| Crystal | Space group | System | Theory | Remark | Result |
|---|---|---|---|---|---|
| CrPt5 intermetallic | P4/mmm | - | PBEsol+SOC | - | density of states within about 0.2 eV of the Fermi level 1.136 states/eV per atom |
| B19 TiPt | Pmma | - | PBEsol+DMFT | - | largest lasting moment of a d shell in the paramagnet 0.211 μB; largest instantaneous moment of a d shell 1.615 μB; mass enhancement of the quasiparticles 1.201 |
| C12H14O16Zn3 | P-1 | - | HSE06 | - | calculated layer band gap 6.48 eV |
| SrMg7Al5 intermetallic | Imm2 | - | r2SCAN | - | states at the Fermi level 0.37 per eV per atom |
| Zn3Mg2SSe4 | R3m | -1.5% biaxial strain in the (10-10) plane | r2SCAN | - | calculated smallest direct gap 2.171 eV |
| Hf2Ge (hafnium germanide) | P-62m | (30-31) surface plane | r2SCAN | - | work function 3.7 eV |
| BaZnCoF6 | C2/c | - | r2SCAN+U | - | quadrupole coupling size (Zn) 1.04 MHz; highest NQR line (Zn) 0.296 MHz; field gradient Vzz (Co) 9.27 ×10²¹ V/m²; field gradient's asymmetry (Co) 0.05; quadrupole coupling size (Co) 94.1 MHz; highest NQR line (Co) 20.2 MHz |
| Nb5Ga2As | I4/mcm | - | r2SCAN | - | reflectance (450 nm) 50 %; reflectance (550 nm) 51 %; reflectance (633 nm) 52 %; reflectance (650 nm) 52 % |
| AgAsF6 (silver hexafluoroarsenate) | R-3 | - | r2SCAN | - | highest phonon frequency 730 cm-1; highest longitudinal phonon frequency at gamma 728 cm-1; mean phonon frequency 307 cm-1; Debye temperature of the mean phonon frequency 590 K; widest phonon gap 143 cm-1; zero point energy 57.2 meV/atom |
| SrScOsO6 (strontium scandium osmium oxide) | P312 | - | r2SCAN shifted to the HSE06 gap | - | refractive index at 589 nm (across c) 0.00; refractive index at 589 nm (along c) 1.67 |
| CrNaGe2O6 | C2/c | - | r2SCAN+U | - | mean phonon frequency (Na) 188 cm-1; mean phonon frequency (Cr) 309 cm-1; mean phonon frequency (Ge) 304 cm-1; mean phonon frequency (O) 482 cm-1 |
| SrBi2O6 (strontium bismuth oxide) | P63/mcm | at 300 K | r2SCAN | - | median speed (heat carriers along the best direction) 1.9 km/s; median lifetime (heat carriers along the best direction) 18 ps |
| MgPbSSe | R3m | - | PET-MAD-S 1.6 (machine-learned potential) | without LO-TO splitting | highest zone-center phonon 230 cm⁻¹ |
| Cu2AgZn2 | P4/mbm | - | r2SCAN | - | resistivity times mean free path along worst axis 12.5 ×10⁻¹⁶ Ω m² |
| Ga2ZnSiSb4 | I-4 | - | r2SCAN+rVV10 | - | shear modulus 35 GPa; Young's modulus 87 GPa |
| GaP (gallium phosphide) | - | Si–H defect pair (Si(Ga)–H(i)) | HSE06 | - | net spin moment (charge +2) 0 μB; net spin moment (charge 0) 0 μB |
| La3RhIn3Ge2 | P-62m | - | r2SCAN | - | mean interband ε2 from 800 to 2500 nm 20 |
| vanadium aluminum carbide (0001) (P63/mmc) deposited on AlGaAs2(100) (P-4m2) [zincblende (110)] | - | - | r2SCAN+rVV10 | - | shortest distance across 2.35 Å; interface dipole 0.538 eV |
| Sc2InN3 (scandium indium nitride) | Immm | at 10 GPa | PET-OMat-S (machine-learned potential) | - | volume 11 Å³ per atom |
| Hg0.25Mg0.75S0.4375Se0.5625/ZnS0.25Se0.4375Te0.3125 heterostructure, strained to InP (110) | - | - | HSE06 + spin-orbit coupling | - | electron barrier from the first layer into the second 0.214 eV; hole barrier from the first layer into the second -1.054 eV; calculated first layer's gap 2.412 eV; calculated second layer's gap 1.572 eV |
| P42/mnm MgF2(101) on P21 Te2O5(001) | - | - | r2SCAN+rVV10 | - | work of separation 0.98 J/m²; shortest distance across 2.01 Å; interface dipole -0.01 eV |
| Pd2Te3 (palladium telluride) | R-3 | - | LAK | - | density of states within about 0.2 eV of the Fermi level 0.480 states/eV per atom |
| Sr2CaPd4Ga3 intermetallic | P-4m2 | - | r2SCAN | - | quadrupole coupling size (Ca) 3.04 MHz; highest NQR line (Ca) 0.652 MHz |
| NbIn intermetallic | I4/mmm | - | r2SCAN | - | reflectance (450 nm) 55 %; reflectance (550 nm) 52 %; reflectance (633 nm) 55 %; reflectance (650 nm) 54 % |